DFT results

Formula; Space group; Functional; Conduction-band-edge spin splitting calculated with HSE06 [meV]; Linear-in-k spin-splitting parameter of the conduction band edge from HSE06 [eV Å]; HSE06 Rashba fraction of the CBM spin texture [%]; Uniaxial spin fraction at the CB edge (HSE06) [%]; HSE06-calculated overall uniaxial share of spin polarisation at the conduction band edge [%]; Valence-band-edge valley splitting calculated with HSE06 [meV]
Cs4Ba3Bi(CO3)4SeF3; Pmm2; HSE06 with spin-orbit coupling; 379; 9.16; 60; 99; 99; 0.000